DFT-PBE run on antifluorite Li2S [Fm-3m] finished: formation energy = -1.4 eV/atom; vs experiment: formation enthalpy -441 kJ/mol (298 K)
r²SCAN+rVV10 run on KUOF5 [I4mm] finished: formation energy = -3.4 eV/atom
DFT (r2SCAN) run on lithium zinc silicide LiZnSi [P6̄m2, #187] finished: formation energy = -0.1 eV/atom
DFT (r2SCAN) run on ThCoAl [P-62m] finished: formation energy = -0.4 eV/atom
r²SCAN+rVV10 run on Sr₃Sc₂O₅Br₂ [I4/mmm, #139] finished: formation energy = -3.3 eV/atom
DFT (r2SCAN) run on Ba2ZnB6O12 [P-1] finished: formation energy = -2.7 eV/atom
r²SCAN+rVV10 run on strontium calcium titanium oxide SrCaTi₂O₆ [Cmcm, #63] finished: formation energy = -3.5 eV/atom
r²SCAN+rVV10 run on barium lead selenide BaPb₄Se₅ [I4/m, #87] finished: formation energy = -1.0 eV/atom